crystal & symmetry & case & method & remark & result \\
\hline
Cu₂MoSe₄ & P4̄2m & Hᵢ & DD-RSH-CAM & further charges may be stable & donor level (0/+) above Ev 0.69 eV; donor level (0/+) below Ec 0.92 eV \\
ordered CdTe₀.₇₅S₀.₂₅ & Pmn2₁ & Va_Te, site 2a at 0 0.16 0.62 & DD-RSH-CAM & further charges may be stable & transition level (0/2+) above Ev 1.23 eV; transition level (0/2+) below Ec 0.82 eV \\
monocalcium aluminate & P2₁/m & Gd_Ca & HSE06 & 4f levels left out & donor level (0/+) above Ev 5.97 eV; donor level (0/+) below Ec 0.91 eV; acceptor level (-/0) above Ev 6.40 eV; acceptor level (-/0) below Ec 0.48 eV \\
rutile germanium dioxide & P4₂/mnm & As_Ge-Si_Ge pair & HSE06 & - & transition level (-/+) above Ev 3.51 eV; transition level (-/+) below Ec 0.23 eV \\
devitrite (Na₂Ca₃Si₆O₁₆) & - & F_O, site 2i at 0.12 0.74 0.86 & HSE06 & - & transition level (-/+) above Ev 4.32 eV; transition level (-/+) below Ec 1.76 eV \\
Sr2AlNbO6 & Fm-3m & Si on Al's site & DD-RSH-CAM & further charges may be stable & donor level (0/+) above Ev 4.70 eV; donor level (0/+) below Ec 1.03 eV \\
SrCuTeF & P4/nmm & Va_Cu & DD-RSH-CAM & - & acceptor level (-/0) above Ev 0.08 eV; acceptor level (-/0) below Ec 3.16 eV \\
KCu₃Te₂ & C2/m & Sb_Te, site 4i at 0.2 0 0.7 & r2SCAN with HSE06 band edges & - & acceptor level (-/0) above Ev 0.03 eV; acceptor level (-/0) below Ec 1.33 eV \\
P₂N₆H₁₀S & P2₁/c & F_S & r2SCAN+rVV10 with HSE06 band edges & - & transition level (-/+) above Ev 2.94 eV; transition level (-/+) below Ec 2.71 eV \\
Sr₂RhTaO₆ & I4/m & Va_Rh & r2SCAN with HSE06 band edges & further charges may be stable & triple acceptor level (3-/2-) above Ev 0.55 eV; triple acceptor level (3-/2-) below Ec 2.46 eV \\
magnesium selenate & Pnma & S_O, site 4c at 0.12 0.25 0.79 & HSE06 & - & transition level (0/2+) above Ev 1.80 eV; transition level (0/2+) below Ec 3.83 eV \\
BaCa₂(CO₃)₂F₂ & Cmcm & K_Ba & r2SCAN with HSE06 band edges & further charges may be stable & acceptor level (-/0) above Ev 1.62 eV; acceptor level (-/0) below Ec 5.16 eV \\